[DD-RSH-CAM] Zn2SiO4 phase III, hydrogen interstitial: transition level above valence band (+1/-1) = 6.15 eV, transition level below conduction band (+1/-1) = 0.91 eV
[HSE] a-O60Ga40, hydrogen atom occupying an oxygen site, mean over sites (remark: this method failed its lab check; a learned potential made the glass; often metastable): transition level above valence band (+1/0) = 4.33 eV, transition level below conduction band (+1/0) = -0.57 eV
[r²SCAN+rVV10 with HSE06 band edges] FeOCl-type TiNI, oxygen atom occupying a nitrogen lattice site (remark: further charges may be stable): transition level above valence band (+1/0) = 0.54 eV, transition level below conduction band (+1/0) = 0.01 eV
[DD-RSH-CAM] anatase TiO2 in I41/amd, Ba on Ti's site: transition level above valence band (+4/+3) = 1.15 eV, transition level below conduction band (+4/+3) = 3.49 eV, transition level above valence band (+3/+2) = 1.94 eV, transition level below conduction band (+3/+2) = 2.70 eV, transition level above valence band (+2/0) = 2.05 eV, transition level below conduction band (+2/0) = 2.59 eV
[r²SCAN with HSE06 band edges] Cu2CdSnS4 in Pmn21, Sn on Cu's site (remark: further charges may be stable): transition level above valence band (+2/+1) = 0.14 eV, transition level below conduction band (+2/+1) = 0.99 eV, transition level above valence band (+1/0) = 1.12 eV, transition level below conduction band (+1/0) = 0.01 eV
[PBE0] ferroelectric orthorhombic HfO2, pair made of a silicon atom occupying a hafnium lattice site and a tantalum atom occupying a hafnium lattice site (remark: some electrons of Si_Hf–Ta_Hf(-6) may be the host's own; Si_Hf–Ta_Hf(-6) may not be converged; some electrons of Si_Hf–Ta_Hf(-7) may be the host's own; Si_Hf–Ta_Hf(-7) may not be converged; the host may rearrange around Si_Hf–Ta_Hf(-6)): transition level above valence band (-6/-7) = 6.23 eV
[r²SCAN] a-O66.67Hf16.67Si16.67, boron interstitial, mean over sites (remark: the same calculation in HSE06 failed its lab check; a learned potential made the glass): transition level above valence band (+3/+2) = 3.24 eV, transition level above valence band (+2/+1) = 1.91 eV, transition level above valence band (+3/+1) = 2.57 eV
[r²SCAN with HSE06 band edges] YMgInS4 in Imma, S vacancy, site 8h at 0 0.02 0.25 (remark: further charges may be stable): transition level above valence band (+2/0) = 1.47 eV, transition level below conduction band (+2/0) = 0.25 eV
[r²SCAN with HSE06 band edges] Bi6Ti3TeO18 in P1, hydrogen interstitial (remark: further charges may be stable): transition level above valence band (+1/-1) = 2.80 eV, transition level below conduction band (+1/-1) = 0.95 eV
[HSE] KBi2CuS4 in Cmc21, nitrogen atom occupying a sulfur lattice site, site 4a at 0 0.27 0.64 (remark: further charges may be stable): transition level above valence band (+1/0) = 0.02 eV, transition level below conduction band (+1/0) = 1.48 eV, transition level above valence band (0/-1) = 0.26 eV, transition level below conduction band (0/-1) = 1.24 eV
[HSE] Zn2TaN3 in Cmc21, tantalum on the zinc site: transition level above valence band (+3/+2) = 2.01 eV, transition level below conduction band (+3/+2) = 1.48 eV, transition level above valence band (+2/+1) = 2.03 eV, transition level below conduction band (+2/+1) = 1.47 eV, transition level above valence band (+1/0) = 3.11 eV, transition level below conduction band (+1/0) = 0.39 eV
[HSE] c-Si, pair made of nitrogen at a substitutional site and zinc at a substitutional site: transition level above valence band (0/-1) = 0.25 eV, transition level below conduction band (0/-1) = 0.89 eV
[r²SCAN with HSE06 band edges] La3Cu3Sb4 in I-43d, magnesium atom occupying a copper lattice site: transition level above valence band (+1/0) = 0.53 eV, transition level below conduction band (+1/0) = 0.01 eV
[DD-RSH-CAM] Sn3GeO8 in Immm, antimony atom occupying a tin lattice site, site 2a at 0 0 0: transition level above valence band (+1/0) = 4.18 eV, transition level below conduction band (+1/0) = 0.02 eV
[DD-RSH-CAM] BaSnF6 in R-3, nickel atom occupying a tin lattice site: transition level above valence band (+1/0) = 2.84 eV, transition level below conduction band (+1/0) = 8.96 eV, transition level above valence band (0/-1) = 4.25 eV, transition level below conduction band (0/-1) = 7.55 eV, transition level above valence band (-1/-2) = 5.99 eV, transition level below conduction band (-1/-2) = 5.80 eV
[DD-RSH-CAM] α-cristobalite GeO2 in P41212, interstitial O: transition level above valence band (-1/-2) = 5.73 eV, transition level below conduction band (-1/-2) = 2.46 eV